* PtPd6Cu (Fm-3m): WC volume of the conventional unit cell 460.7 Å³, number of atoms in the cell 32, volume per atom 14.40 Å³
* Sr2ZnTeO6 (C2/m): r²SCAN volume of the conventional unit cell 251.4 Å³, number of formula units Z 2, volume per atom 12.57 Å³
* Pb6S5Se (P-3m1): HSE volume of the conventional unit cell 324.3 Å³, number of formula units Z 1
* GeZrO4 (Pmn21): GGA-PBEsol volume of the conventional unit cell (12 atoms) 133.0 Å³
* TiIn (P21/m): GGA-PBEsol (remark: doubtful: it relaxed to a cell whose proportions differ from the given one's by over 8%) volume of the conventional unit cell (Z = 2) 74.47 Å³, volume per atom 18.62 Å³
* ZrMoN2 (P-3m1): GGA-PBE volume of the conventional unit cell (Z = 1) 44.73 Å³
* Zr4Sc2C3 (C2/m): GGA-PBEsol volume of the conventional unit cell (Z = 2) 303.4 Å³, volume per atom 16.85 Å³
* BiSc3Te2 (R-3m): r²SCAN volume of the conventional unit cell (hexagonal axes) 472.5 Å³, number of atoms in the cell 18
* IrPtCuAl3 (Cmmm): r²SCAN volume of the conventional unit cell (48 atoms) 655.3 Å³
* Ca2MnAl3 (P63/mmc): r²SCAN volume of the conventional unit cell (Z = 4) 503.0 Å³
* SiP2O7 (P63/mmc): GGA-PBE volume of the conventional unit cell 261.8 Å³, number of formula units Z 2
* Ga2AlAs3 (Cmc21): r²SCAN volume of the conventional unit cell 547.0 Å³, number of atoms in the cell 24
* Y4P3Bi (Cmmm): PET-OMat-S (machine-learned potential) volume of the conventional unit cell (16 atoms) 398.0 Å³, volume per atom 24.87 Å³
* ZrRuTe (F-43m): HSE volume of the conventional unit cell 244.4 Å³, number of atoms in the cell 12, volume per atom 20.37 Å³
* Ac6AsP5 (C2/m): r²SCAN+rVV10 volume of the conventional unit cell 754.1 Å³, number of formula units Z 2, volume per atom 31.42 Å³
* CsBe2BO3F2 (R32): GGA-PBEsol volume of the conventional unit cell (hexagonal axes, Z = 3) 365.8 Å³, volume per atom 13.55 Å³